GaPd4Ba4 [P4_2/n, No. 86]
functional: r2SCAN
hull distance: 66 meV per atom
atomisation energy per atom: 3.60 eV atom⁻¹
total density of states (TDOS) at EF: 0.55 per eV per atom
γ_bare: 11.70 mJ/(mol K²)
density ρ: 6.49 g/cm^3

Rh3Ni [P4/mmm, No. 123]
functional: r2SCAN
hull distance: 32 meV per atom
atomisation energy per atom: 5.21 eV atom⁻¹
total density of states (TDOS) at EF: 1.21 per eV per atom
γ_bare: 11.44 mJ/(mol K²)
density ρ: 11.67 g/cm^3

Zr2Rh [I4/mmm]
functional: r2SCAN
hull distance: 0.0 meV per atom
atomisation energy per atom: 6.20 eV atom⁻¹
total density of states (TDOS) at EF: 0.73 per eV per atom
γ_bare: 5.16 mJ/(mol K²)
density ρ: 8.20 g/cm^3

K4MnNp3S8 [R-3m]
functional: r2SCAN+rVV10
hull distance: 19 meV per atom
atomisation energy per atom: 4.67 eV atom⁻¹
total density of states (TDOS) at EF: 0.19 per eV per atom
γ_bare: 7.2 mJ/(mol K²)
density ρ: 4.78 g/cm^3
ΔHf (incl. SOC): -1.737 eV atom⁻¹

PtLaCaSr2 [P4/mmm, No. 123]
functional: r2SCAN
hull distance: 92 meV per atom
atomisation energy per atom: 3.50 eV atom⁻¹
total density of states (TDOS) at EF: 0.70 per eV per atom
γ_bare: 8.25 mJ/(mol K²)
density ρ: 4.36 g/cm^3
ΔHf (incl. SOC): -0.423 eV atom⁻¹

Pt3AgGa2 [P4/mmm]
functional: r2SCAN
hull distance: 73 meV per atom
atomisation energy per atom: 4.72 eV atom⁻¹
total density of states (TDOS) at EF: 0.32 per eV per atom
γ_bare: 4.62 mJ/(mol K²)
density ρ: 15.15 g/cm^3
ΔHf (incl. SOC): -0.420 eV atom⁻¹

Cr3V [P4/mmm, No. 123]
functional: r2SCAN
hull distance: 27 meV per atom
atomisation energy per atom: 3.76 eV atom⁻¹
total density of states (TDOS) at EF: 0.57 per eV per atom
γ_bare: 5.40 mJ/(mol K²)
density ρ: 6.69 g/cm^3

LaPt3Al5 [Pnma]
functional: r2SCAN
hull distance: 0.0 meV per atom
atomisation energy per atom: 5.44 eV atom⁻¹
total density of states (TDOS) at EF: 0.36 per eV per atom
γ_bare: 7.56 mJ/(mol K²)
density ρ: 9.00 g/cm^3
ΔHf (incl. SOC): -1.110 eV atom⁻¹

Ba4PAt3 [Cmmm, No. 65]
functional: r2SCAN+rVV10
hull distance: 12 meV per atom
total density of states (TDOS) at EF: 0.49 per eV per atom
γ_bare: 9.28 mJ/(mol K²)
density ρ: 5.85 g/cm^3
ΔHf (incl. SOC): -1.397 eV atom⁻¹

ZnRu2W [P4/mmm, No. 123]
functional: r2SCAN
hull distance: 57 meV per atom
atomisation energy per atom: 5.63 eV atom⁻¹
total density of states (TDOS) at EF: 0.47 per eV per atom
γ_bare: 4.44 mJ/(mol K²)
density ρ: 13.27 g/cm^3
ΔHf (incl. SOC): -0.113 eV atom⁻¹

BaZn2Al2 [I4/mmm]
functional: r2SCAN
hull distance: 52 meV per atom
atomisation energy per atom: 2.66 eV atom⁻¹
total density of states (TDOS) at EF: 0.46 per eV per atom
γ_bare: 5.45 mJ/(mol K²)
density ρ: 4.69 g/cm^3

Ni8V2B [Immm, No. 71]
functional: r2SCAN
hull distance: 74 meV per atom
atomisation energy per atom: 4.98 eV atom⁻¹
total density of states (TDOS) at EF: 0.52 per eV per atom
γ_bare: 13.4 mJ/(mol K²)
density ρ: 8.36 g/cm^3

LaMgGa4 [P6/mmm]
functional: r2SCAN
hull distance: 17 meV per atom
atomisation energy per atom: 3.33 eV atom⁻¹
total density of states (TDOS) at EF: 0.29 per eV per atom
γ_bare: 4.08 mJ/(mol K²)
density ρ: 5.99 g/cm^3

Bi4Mg3Ba2 [Cmce, No. 64]
functional: r2SCAN+rVV10
hull distance: 50 meV per atom
atomisation energy per atom: 2.99 eV atom⁻¹
total density of states (TDOS) at EF: 0.24 per eV per atom
γ_bare: 5.13 mJ/(mol K²)
density ρ: 7.03 g/cm^3
ΔHf (incl. SOC): -0.743 eV atom⁻¹

Ca2Cu4GaGe3 [P-4m2]
functional: r2SCAN
hull distance: 18 meV per atom
atomisation energy per atom: 3.81 eV atom⁻¹
total density of states (TDOS) at EF: 0.37 per eV per atom
γ_bare: 8.7 mJ/(mol K²)
density ρ: 6.02 g/cm^3

Ir2B3 [P6_3/mmc, No. 194]
functional: r2SCAN
hull distance: 64 meV per atom
atomisation energy per atom: 6.71 eV atom⁻¹
total density of states (TDOS) at EF: 0.21 per eV per atom
γ_bare: 2.50 mJ/(mol K²)
density ρ: 13.63 g/cm^3
ΔHf (incl. SOC): -0.135 eV atom⁻¹

PdIr2ScB [P4/mmm, No. 123]
functional: r2SCAN
hull distance: 109 meV per atom
atomisation energy per atom: 6.41 eV atom⁻¹
total density of states (TDOS) at EF: 0.13 per eV per atom
γ_bare: 1.50 mJ/(mol K²)
density ρ: 12.8 g/cm^3
ΔHf (incl. SOC): -0.671 eV atom⁻¹

In4PtIrY2 [Amm2, No. 38]
functional: r2SCAN
hull distance: 7 meV per atom
atomisation energy per atom: 4.61 eV atom⁻¹
total density of states (TDOS) at EF: 0.51 per eV per atom
γ_bare: 9.52 mJ/(mol K²)
density ρ: 9.69 g/cm^3
ΔHf (incl. SOC): -0.777 eV atom⁻¹

Sc6GeC2S3 [C2/m, No. 12]
functional: r2SCAN
hull distance: 69 meV per atom
atomisation energy per atom: 5.83 eV atom⁻¹
total density of states (TDOS) at EF: 0.12 per eV per atom
γ_bare: 3.4 mJ/(mol K²)
density ρ: 3.83 g/cm^3

Nb2FeRh5 [Pbam]
functional: r2SCAN
hull distance: 4 meV per atom
atomisation energy per atom: 6.08 eV atom⁻¹
total density of states (TDOS) at EF: 0.41 per eV per atom
γ_bare: 7.76 mJ/(mol K²)
density ρ: 10.93 g/cm^3

Au5In4Ga [P1]
functional: r2SCAN
hull distance: 55 meV per atom
atomisation energy per atom: 3.17 eV atom⁻¹
total density of states (TDOS) at EF: 0.33 per eV per atom
γ_bare: 7.7 mJ/(mol K²)
density ρ: 12.07 g/cm^3
ΔHf (incl. SOC): -0.215 eV atom⁻¹

Mn4FeCo10Si5 [R-3m]
functional: r2SCAN
hull distance: 0.0 meV per atom
atomisation energy per atom: 4.89 eV atom⁻¹
total density of states (TDOS) at EF: 0.24 per eV per atom
γ_bare: 11.2 mJ/(mol K²)
density ρ: 7.66 g/cm^3

Al2CuTa [P4/mmm, No. 123]
functional: r2SCAN
hull distance: 90 meV per atom
atomisation energy per atom: 5.05 eV atom⁻¹
total density of states (TDOS) at EF: 0.24 per eV per atom
γ_bare: 2.28 mJ/(mol K²)
density ρ: 8.44 g/cm^3
ΔHf (incl. SOC): -0.283 eV atom⁻¹

V2HgTe4 [C2/m, No. 12]
functional: r2SCAN+rVV10
hull distance: 91 meV per atom
atomisation energy per atom: 3.32 eV atom⁻¹
total density of states (TDOS) at EF: 0.40 per eV per atom
γ_bare: 6.65 mJ/(mol K²)
density ρ: 7.14 g/cm^3
ΔHf (incl. SOC): -0.372 eV atom⁻¹